Simulation summary

formula	space group	functional	result
Ti₅Co₂Zn₄	No. 55	DFT-r2SCAN	energy above the hull (EAH) 15 meV atom⁻¹; cohesive energy of the solid 3.83 eV atom⁻¹; DOS at the Fermi level 0.50 per eV per atom; band-structure Sommerfeld coefficient γ_band 12.9 mJ/(mol K²); density 6.47 g cm⁻³
Nb₃Ru₄Zn	No. 123	DFT-r2SCAN	energy above the hull (EAH) 13 meV atom⁻¹; cohesive energy of the solid 6.09 eV atom⁻¹; DOS at the Fermi level 0.40 per eV per atom; band-structure Sommerfeld coefficient γ_band 7.60 mJ/(mol K²); density 10.27 g cm⁻³
Ba₇Ir₁₂B₁₂	No. 166	DFT-r2SCAN	energy above the hull (EAH) 0.0 meV atom⁻¹; cohesive energy of the solid 6.21 eV atom⁻¹; DOS at the Fermi level 0.24 per eV per atom; band-structure Sommerfeld coefficient γ_band 17.7 mJ/(mol K²); density 9.91 g cm⁻³; DFT+SOC formation energy -0.583 eV atom⁻¹
Mg5Pd6Pt	Immm	DFT-r2SCAN	energy above the hull (EAH) 27 meV atom⁻¹; cohesive energy of the solid 3.90 eV atom⁻¹; DOS at the Fermi level 0.26 per eV per atom; band-structure Sommerfeld coefficient γ_band 7.4 mJ/(mol K²); density 8.54 g cm⁻³; DFT+SOC formation energy -0.660 eV atom⁻¹
Sr₂Rh₃CuGa₄	No. 115	DFT-r2SCAN	energy above the hull (EAH) 68 meV atom⁻¹; cohesive energy of the solid 4.11 eV atom⁻¹; DOS at the Fermi level 0.51 per eV per atom; band-structure Sommerfeld coefficient γ_band 12.0 mJ/(mol K²); density 7.25 g cm⁻³
Ca4CuAu	C2/c	DFT-r2SCAN	energy above the hull (EAH) 78 meV atom⁻¹; cohesive energy of the solid 2.90 eV atom⁻¹; DOS at the Fermi level 0.69 per eV per atom; band-structure Sommerfeld coefficient γ_band 9.78 mJ/(mol K²); density 3.93 g cm⁻³; DFT+SOC formation energy -0.301 eV atom⁻¹
CoRhPt₆	No. 123	DFT-r2SCAN	energy above the hull (EAH) 12 meV atom⁻¹; cohesive energy of the solid 5.60 eV atom⁻¹; DOS at the Fermi level 1.02 per eV per atom; band-structure Sommerfeld coefficient γ_band 19.28 mJ/(mol K²); density 18.76 g cm⁻³; DFT+SOC formation energy -0.065 eV atom⁻¹
SrPt₃Al₂	No. 191	DFT-r2SCAN	energy above the hull (EAH) 0.0 meV atom⁻¹; cohesive energy of the solid 5.44 eV atom⁻¹; DOS at the Fermi level 0.22 per eV per atom; band-structure Sommerfeld coefficient γ_band 3.18 mJ/(mol K²); density 11.03 g cm⁻³; DFT+SOC formation energy -1.078 eV atom⁻¹
Sc₄BS₃	No. 65	DFT-r2SCAN	energy above the hull (EAH) 21 meV atom⁻¹; cohesive energy of the solid 5.68 eV atom⁻¹; DOS at the Fermi level 0.23 per eV per atom; band-structure Sommerfeld coefficient γ_band 4.40 mJ/(mol K²); density 3.47 g cm⁻³
Nb₃AuC	No. 63	DFT-r2SCAN	energy above the hull (EAH) 33 meV atom⁻¹; cohesive energy of the solid 6.46 eV atom⁻¹; DOS at the Fermi level 0.69 per eV per atom; band-structure Sommerfeld coefficient γ_band 8.15 mJ/(mol K²); density 10.38 g cm⁻³; DFT+SOC formation energy -0.417 eV atom⁻¹
WCrIr₆	No. 187	DFT-r2SCAN	energy above the hull (EAH) 18 meV atom⁻¹; cohesive energy of the solid 7.06 eV atom⁻¹; DOS at the Fermi level 0.61 per eV per atom; band-structure Sommerfeld coefficient γ_band 11.44 mJ/(mol K²); density 20.4 g cm⁻³; DFT+SOC formation energy -0.285 eV atom⁻¹
SrIn₆Sn₂	No. 164	DFT-r2SCAN	energy above the hull (EAH) 58 meV atom⁻¹; cohesive energy of the solid 2.70 eV atom⁻¹; DOS at the Fermi level 0.35 per eV per atom; band-structure Sommerfeld coefficient γ_band 7.47 mJ/(mol K²); density 6.76 g cm⁻³; DFT+SOC formation energy -0.174 eV atom⁻¹
Mg8Zn2Al	Immm	DFT-r2SCAN	energy above the hull (EAH) 38 meV atom⁻¹; cohesive energy of the solid 1.85 eV atom⁻¹; DOS at the Fermi level 0.31 per eV per atom; band-structure Sommerfeld coefficient γ_band 8.0 mJ/(mol K²); density 2.62 g cm⁻³
BaPd₂SbAs	No. 139	DFT-r2SCAN	energy above the hull (EAH) 1 meV atom⁻¹; cohesive energy of the solid 3.99 eV atom⁻¹; DOS at the Fermi level 0.39 per eV per atom; band-structure Sommerfeld coefficient γ_band 4.55 mJ/(mol K²); density 7.88 g cm⁻³; DFT+SOC formation energy -0.855 eV atom⁻¹
Ca₂Rh₂In₃	No. 12	DFT-r2SCAN	energy above the hull (EAH) 4 meV atom⁻¹; cohesive energy of the solid 3.80 eV atom⁻¹; DOS at the Fermi level 0.42 per eV per atom; band-structure Sommerfeld coefficient γ_band 6.86 mJ/(mol K²); density 6.72 g cm⁻³
NbAuGa	No. 11	DFT-r2SCAN	energy above the hull (EAH) 35 meV atom⁻¹; cohesive energy of the solid 4.50 eV atom⁻¹; DOS at the Fermi level 0.35 per eV per atom; band-structure Sommerfeld coefficient γ_band 2.43 mJ/(mol K²); density 11.77 g cm⁻³; DFT+SOC formation energy -0.280 eV atom⁻¹
Cs₃LiPu₂Br₉	No. 164	r2SCAN+rVV10	energy above the hull (EAH) 0.0 meV atom⁻¹; cohesive energy of the solid 3.63 eV atom⁻¹; DOS at the Fermi level 0.40 per eV per atom; band-structure Sommerfeld coefficient γ_band 14.2 mJ/(mol K²); density 4.95 g cm⁻³; DFT+SOC formation energy -1.949 eV atom⁻¹
LaNi₄Si	No. 65	DFT-r2SCAN	energy above the hull (EAH) 0.0 meV atom⁻¹; cohesive energy of the solid 5.04 eV atom⁻¹; DOS at the Fermi level 0.64 per eV per atom; band-structure Sommerfeld coefficient γ_band 9.12 mJ/(mol K²); density 7.87 g cm⁻³
Sr₂CoPtN	No. 123	DFT-r2SCAN	energy above the hull (EAH) 52 meV atom⁻¹; cohesive energy of the solid 4.42 eV atom⁻¹; DOS at the Fermi level 0.03 per eV per atom; band-structure Sommerfeld coefficient γ_band 0.40 mJ/(mol K²); density 7.28 g cm⁻³; DFT+SOC formation energy -0.633 eV atom⁻¹
Sr₄AuIn	No. 62	DFT-r2SCAN	energy above the hull (EAH) 61 meV atom⁻¹; cohesive energy of the solid 2.63 eV atom⁻¹; DOS at the Fermi level 0.67 per eV per atom; band-structure Sommerfeld coefficient γ_band 9.48 mJ/(mol K²); density 4.85 g cm⁻³; DFT+SOC formation energy -0.469 eV atom⁻¹
Ni₃Pt	No. 12	DFT-r2SCAN	energy above the hull (EAH) 24 meV atom⁻¹; cohesive energy of the solid 4.98 eV atom⁻¹; DOS at the Fermi level 0.75 per eV per atom; band-structure Sommerfeld coefficient γ_band 7.04 mJ/(mol K²); density 12.83 g cm⁻³; DFT+SOC formation energy -0.065 eV atom⁻¹
Y₄SiAsTe₂	No. 10	r2SCAN+rVV10	energy above the hull (EAH) 0.0 meV atom⁻¹; cohesive energy of the solid 5.35 eV atom⁻¹; DOS at the Fermi level 0.27 per eV per atom; band-structure Sommerfeld coefficient γ_band 5.04 mJ/(mol K²); density 5.50 g cm⁻³; DFT+SOC formation energy -1.563 eV atom⁻¹
Ba₂Ag₃Al₄Ge	No. 115	DFT-r2SCAN	energy above the hull (EAH) 111 meV atom⁻¹; cohesive energy of the solid 3.35 eV atom⁻¹; DOS at the Fermi level 0.61 per eV per atom; band-structure Sommerfeld coefficient γ_band 14.3 mJ/(mol K²); density 5.53 g cm⁻³
Y4Mn7Ge6	Im-3m	DFT-r2SCAN	energy above the hull (EAH) 118 meV atom⁻¹; cohesive energy of the solid 4.15 eV atom⁻¹; DOS at the Fermi level 0.52 per eV per atom; band-structure Sommerfeld coefficient γ_band 20.9 mJ/(mol K²); density 6.29 g cm⁻³
BaCa₂Mg	No. 139	DFT-r2SCAN	energy above the hull (EAH) 41 meV atom⁻¹; cohesive energy of the solid 1.99 eV atom⁻¹; DOS at the Fermi level 1.11 per eV per atom; band-structure Sommerfeld coefficient γ_band 10.44 mJ/(mol K²); density 2.36 g cm⁻³
Cr₂MnSi	No. 71	DFT-r2SCAN	energy above the hull (EAH) 121 meV atom⁻¹; cohesive energy of the solid 3.81 eV atom⁻¹; DOS at the Fermi level 0.61 per eV per atom; band-structure Sommerfeld coefficient γ_band 5.80 mJ/(mol K²); density 6.89 g cm⁻³
Ir6ZnGa5	Cmmm	DFT-r2SCAN	energy above the hull (EAH) 0.0 meV atom⁻¹; cohesive energy of the solid 5.32 eV atom⁻¹; DOS at the Fermi level 0.14 per eV per atom; band-structure Sommerfeld coefficient γ_band 4.1 mJ/(mol K²); density 15.78 g cm⁻³; DFT+SOC formation energy -0.424 eV atom⁻¹
Ta₆MnRu₅	No. 71	DFT-r2SCAN	energy above the hull (EAH) 74 meV atom⁻¹; cohesive energy of the solid 7.19 eV atom⁻¹; DOS at the Fermi level 0.66 per eV per atom; band-structure Sommerfeld coefficient γ_band 18.7 mJ/(mol K²); density 14.66 g cm⁻³; DFT+SOC formation energy -0.328 eV atom⁻¹
ordered BaSn₁.₅Ge₀.₅	No. 25	DFT-r2SCAN	energy above the hull (EAH) 103 meV atom⁻¹; cohesive energy of the solid 3.53 eV atom⁻¹; DOS at the Fermi level 0.44 per eV per atom; band-structure Sommerfeld coefficient γ_band 3.09 mJ/(mol K²); density 5.64 g cm⁻³; DFT+SOC formation energy -0.578 eV atom⁻¹
ordered YPd₂In₀.₅Ga₁.₅	No. 115	DFT-r2SCAN	energy above the hull (EAH) 34 meV atom⁻¹; cohesive energy of the solid 4.36 eV atom⁻¹; DOS at the Fermi level 0.56 per eV per atom; band-structure Sommerfeld coefficient γ_band 6.65 mJ/(mol K²); density 8.13 g cm⁻³
FeVSe₄	No. 11	r2SCAN+rVV10	energy above the hull (EAH) 49 meV atom⁻¹; cohesive energy of the solid 3.99 eV atom⁻¹; DOS at the Fermi level 0.30 per eV per atom; band-structure Sommerfeld coefficient γ_band 4.20 mJ/(mol K²); density 5.72 g cm⁻³
YSc₃Zn₈	No. 156	DFT-r2SCAN	energy above the hull (EAH) 47 meV atom⁻¹; cohesive energy of the solid 2.71 eV atom⁻¹; DOS at the Fermi level 0.71 per eV per atom; band-structure Sommerfeld coefficient γ_band 20.2 mJ/(mol K²); density 6.04 g cm⁻³